First-principles data

Formula; Space group; System; Theory; Third-order anharmonic force in classically sampled thermal configurations as a percent of the harmonic force; 4ph percentage of the scattering rate of heat-carrying modes; Percentage contribution of tunneling to thermal conductivity
AgAlGeSe4; I-4, tetragonal; at 300 K; r2SCAN+rVV10; 19; 16; 4